MACE-MPA-0 (machine-learned potential) run on Ta4Pt4Si3Ge (Cm, No. 8) finished: conventional cell volume = 383.2 Å³, number of formula units Z = 2
SevenNet-l3i5 (machine-learned potential) run on SrCaRu2O6 (I-42m) finished: conventional cell volume (20 atoms) = 243.6 Å³
GGA-PBEsol run on RbSnInBr4Cl2 (C2, No. 5) finished: conventional cell volume (18 atoms) = 655.9 Å³
LDA run on rock-salt SrO finished: conventional cell volume (Z = 4) = 130.0 Å³
r2SCAN+U run on Li2CaUF8 (I-4, No. 82) finished: conventional cell volume (24 atoms) = 299.0 Å³, volume per atom = 12.46 Å³
r²SCAN run on NbMoCN (P-6m2) finished: conventional cell volume (8 atoms) = 85.81 Å³
HSE run on HfGeN2O (Cc, No. 9) finished: conventional cell volume (20 atoms) = 339.4 Å³
r2SCAN+D4 run on WS2 (P-62c, No. 190) finished: conventional cell volume (78 atoms) = 1481 Å³